## antifluorite Li<sub>2</sub>O (111) with a rhombohedral Ni<sub>3</sub>S<sub>2</sub> (10-11) overlayer, fit 2
r2SCAN+rVV10 results
remark: this method failed a lab check: work of separation
ideal work of separation: 0.551 J/m2

## cubic InAs (100) with a tetragonal CaHCl (001) overlayer
r2SCAN+rVV10 results
ideal work of separation: 0.20 J/m2
shortest interatomic distance across the interface: 3.05 Å
interface dipole (ID): -0.41 eV

## zircon-type HfSiO<sub>4</sub> (110) with a fcc Al (100) overlayer
r2SCAN+rVV10 results
remark: this method failed a lab check: work of separation
ideal work of separation: 0.841 J/m2

## cubic Co<sub>2</sub>MnSi (110) with a tetragonal Zr<sub>5</sub>Te<sub>4</sub> (100) overlayer
r2SCAN+rVV10 results
ideal work of separation: 1.72 J/m2
shortest interatomic distance across the interface: 2.43 Å
work function difference (Zr<sub>5</sub>Te<sub>4</sub> minus Co<sub>2</sub>MnSi): -1.23 eV

## orthorhombic BaMgF<sub>4</sub> (010) with an orthorhombic PdGe (111) overlayer
r2SCAN+rVV10 results
remark: this method failed a lab check: work of separation
ideal work of separation: 0.479 J/m2

## cubic CdSe (110) with a MAX-phase Ti<sub>2</sub>AlN (10-10) overlayer
r2SCAN+rVV10 results
remark: this method failed a lab check: work of separation
ideal work of separation: 0.97 J/m2

## Mg (0001)/Ti<sub>5</sub>Si<sub>3</sub> (10−10)
r2SCAN+rVV10 results
ideal work of separation: 1.94 J/m2
work of adhesion (capped at twice the metal surface energy): 1.33 J/m2
wetting angle: 0 deg
film–substrate separation: 2.17 Å

## Ag (111)/Li<sub>2</sub>CO<sub>3</sub> (001)
r2SCAN+rVV10 results
remark: this method failed a lab check: a work of adhesion's change between two substrates
ideal work of separation: 0.410 J/m2
work of adhesion (capped at twice the metal surface energy): 0.410 J/m2
wetting angle: 132 deg